Computed values

Calculations on Zr(0001) on YOF(0001) (rhombohedral oxyfluoride structure) with r2SCAN+rVV10 with HSE06 band edges yield a φ_Bn of 1.85 eV.
Calculations on Pm-3m HoRh(110) on P42/mnm MgTa2O6(101) with r2SCAN+rVV10 with HSE06 band edges (remark: this method failed a lab check: a barrier's change between two metals on one substrate; 4f levels left out) yield a φ_Bn of 0.327 eV and a φ_Bp of 4.12 eV.
With r2SCAN+rVV10 with HSE06 band edges, we obtain for monolayer MoS2 on Ir(110) (remark: this method failed a lab check: a barrier's change between two contacts, against spectra) a φ_Bn of 0.899 eV and a φ_Bp of 1.178 eV.
With r2SCAN+rVV10 with HSE06 band edges, we obtain for Ge₂Sb₂Te₅(0001) (P3̄m1) with an AuSn(0001) (P6₃/mmc) overlayer (remark: this method failed a lab check: a barrier's change between two metals on one substrate) a φ_Bn of 0.08 eV and a φ_Bp of 0.25 eV.
With r2SCAN with HSE06 band edges, we obtain for Cr on an AlGaN₂(0001̄) substrate (remark: this method failed its lab check) a φ_Bn of 1.51 eV and a φ_Bp of 2.67 eV.
Calculations on GdScO₃(110) (Pnma) with a Zr₂InN(0001) (P6₃/mmc) overlayer with r2SCAN+rVV10 with HSE06 band edges (remark: this method failed a lab check: a barrier's change between two metals on one substrate; 4f levels left out) yield a φ_Bn of 1.84 eV and a φ_Bp of 4.44 eV.
Calculations on Ba₄As₂O(001) (I4/mmm) with a ScB₁₂(100) (Fm3̄m) overlayer with r2SCAN+rVV10 with HSE06 band edges (remark: this method failed a lab check: a barrier's change between two metals on one substrate) yield a φ_Bn of 0.62 eV and a φ_Bp of 0.52 eV.
Calculations on Rb₂Te(110) (Fm3̄m) with a Nb₃Se₄(101̄0) (P6₃/m) overlayer with r2SCAN+rVV10 with HSE06 band edges (remark: this method failed a lab check: a barrier's change between two metals on one substrate) yield a φ_Bn of 1.62 eV and a φ_Bp of 0.90 eV.
Calculations on AgCuS(010) (Cmcm) with a SrNbO₃(101) (Pnma) overlayer with r2SCAN+rVV10 with HSE06 band edges (remark: this method failed a lab check: a barrier's change between two metals on one substrate) yield a φ_Bn of 0.24 eV and a φ_Bp of 0.89 eV.
Calculations on BeAl₂O₄(101) with a Pb(001) overlayer with r2SCAN+rVV10 with HSE06 band edges yield a φ_Bn of 4.48 eV.
Calculations on LuNbO₄(010) (C2/c) with a Ni₂Ge(100) (Pnma) overlayer with r2SCAN+rVV10 with HSE06 band edges (remark: this method failed a lab check: a barrier's change between two metals on one substrate) yield a φ_Bn of 0.622 eV and a φ_Bp of 4.58 eV.
With r2SCAN+rVV10 with HSE06 band edges, we obtain for ZnSiN₂(010) (Pna2₁) with an Al(100) (Fm3̄m) overlayer (remark: this method failed a lab check: a barrier's change between two metals on one substrate) a φ_Bn of 1.81 eV and a φ_Bp of 3.07 eV.